DFT results

Q: What does DFT-HSE06 give for Rb6CeCl8 in Fm-3m?
A: The computed band gap is 0.17 eV.

Q: What does DFT-r2SCAN give for Ba4AsCl5 in Immm?
A: The lowest optical-branch frequency at the BZ center (negative for an imaginary mode) is 42.04 cm-1, the average high-frequency dielectric constant is 3.523 and the long-wavelength index of refraction (isotropic average) is 1.877.

Task: estimate the DFT-r2SCAN result for kotoite-type B2Ni3O6.
Answer: E_form -1.81 eV atom⁻¹

Task: estimate the DFT-r2SCAN result for LiMg6RhBe8Si16P32 in P1 (no spin).
Answer: computed band gap 0.43 eV

Task: estimate the r²SCAN + spin-orbit coupling result for electron transport in O6Sc2W in P321.
Answer: thermoelectric power (TEP) at 300 K with doping of 1e+18 per cubic centimetre -598 μV K⁻¹, thermoelectric power (TEP) at 300 K with doping of 1e+19 per cubic centimetre -399 μV K⁻¹, thermoelectric power (TEP) at 300 K with doping of 1e+20 per cubic centimetre -204 μV K⁻¹ and thermoelectric power (TEP) at 300 K with doping of 1e+21 per cubic centimetre -39 μV K⁻¹

Task: estimate the r²SCANh result for BiMg2N in R-3m.
Answer: mass per unit volume 6.46 g cm⁻³ and E_hull (compound itself excluded from the hull) 31 meV/atom

Task: estimate the DD-RSH-CAM result for a Li antisite on the Sb site (Li_Sb) in Li3O4Sb in P2/c.
Answer: ε(0/+1) − Ev 1.85 eV, donor ionization energy (0/+1) 5.21 eV, acceptor ionization energy (−1/0) 2.99 eV, Ec − ε(−1/0) 4.07 eV, ε(−2/−1) − Ev 3.98 eV and Ec − ε(−2/−1) 3.08 eV

Q: What does DFT-r2SCAN give for Al8La3Mg in R3m?
A: The CIELAB lightness L* is 86, the CIELAB a* (+ red, − green) is 0.00, the b* value is 2 and the chroma (C*ab) is 2.

Task: estimate the DFT-r2SCAN result for C5OZr6 in C2/m.
Answer: ρ × λ (worst axis) 18.1 ×10⁻¹⁶ Ω m²

Q: What does DFT-r2SCAN give for FeRuSnZr in P42/mmc?
A: The relative energy vs. F-43m ordering is 7.038 meV/atom.

Task: estimate the r²SCAN+rVV10 result for Bi4CuNi2 in Cmcm.
Answer: unscreened free-electron (Drude) plasma energy 3.67 eV, lowest unscreened intraband plasma energy over electric-field directions 2.87 eV, lowest plasmon energy 15.02 eV, solar absorptance at zero transmittance 44 %, daylight transmittance of a 10 nm film 23 % and hyperbolic bandwidth 0.00 eV

Q: What does DFT-r2SCAN give for dilute Ba replacing Mo (Ba_Mo) in BMo in I41/amd?
A: The solution energy E_sol at solute saturation is 8.76 eV and the change in volume on solute incorporation is 14.7 Å³ per solute atom.

Task: estimate the DFT-r2SCAN result for As3LaZn3 in Pnma (at a temperature of 300 K).
Answer: median group speed of heat-carrying modes in the direction of best heat conduction 1.6 km/s and median τ of heat-carrying phonons along the κ_max direction 8.6 ps

Task: estimate the r²SCAN+rVV10 shifted to the HSE06 gap result for LiMnPa2Se6 in R3.
Answer: n(E ⊥ c) at 589 nm 3.04 and refractive index for 589 nm light polarised parallel to the c-axis 2.60

Q: What does DFT-r2SCAN give for AgBa2Cu in Amm2?
A: The mean Ba Bader volume is 34.5 Å3, the mean Cu Bader volume is 32.8 Å3 and the mean Ag Bader volume is 36.9 Å3.

Task: estimate the r²SCAN with HSE06 band edges result for a vacancy on the O sublattice (V_O) in ekanite (Ca2O20Si8Th) (Wyckoff position 16k (0.05, 0.25, 0.37), at the defect's most favourable chemical potential limit) (remark: further charges may be stable).
Answer: midgap formation energy 1.26 eV

Q: What does DFT-r2SCAN give for ordered LaIn0.8Al0.2 in P4/mmm?
A: The indium 5p occupation number per atom is 1.9, the In 5p-band center vs. EF (occupied states) is -1.46 eV, the aluminum 3p occupation number per atom is 1.9 and the Al 3p-band center vs. EF (occupied states) is -1.53 eV.

Q: What does MACE-MPA-0 (machine-learned potential) give for KO3Ru in P21/m?
A: The lowest optical-branch frequency at the BZ center (negative for an imaginary mode) is 62.05 cm-1.

Task: estimate the r²SCAN+U result for Cu2FeO2(BO3) in P21/c.
Answer: VB1–VB2 splitting in the spin channel of the VBM 0.00 eV

Q: What does SevenNet-0 (machine-learned potential) give for AuF6Rb in R-3?
A: The G_VRH is 5.47 GPa, the Young's modulus (Voigt–Reuss–Hill average) is 14.22 GPa, the elastic stiffness constant C11 is 22.10 GPa, the elastic stiffness constant C12 is 10.59 GPa, the elastic stiffness constant C13 is 4.93 GPa and the elastic stiffness constant C33 is 22.26 GPa.

Q: What does RPA@r²SCAN give for SSe3 in P1?
A: The mixing energy relative to S and Se in the C2221 structure is 7.680 meV/atom.

Q: What does DFT-r2SCAN give for CeF6RbTl in P42nm?
A: The mean Rb Bader volume is 27.0 Å3, the mean Tl Bader volume is 32.3 Å3, the mean Ce Bader volume is 16.1 Å3 and the mean F Bader volume is 18.8 Å3.

Task: estimate the DFT-r2SCAN result for Cu6Pd in R-3m.
Answer: E_form -0.01 eV atom⁻¹

Q: What does r²SCAN+rVV10 with HSE06 band edges give for the MgGeP2(110) [I-42d]/AgAlSe2(110) [I-42d] interface, lattice match 2 (remark: this method missed its lab check)?
A: The ΔEv (MgGeP2 relative to AgAlSe2) is 0.36 eV and the ΔEc (MgGeP2 relative to AgAlSe2) is 0.13 eV.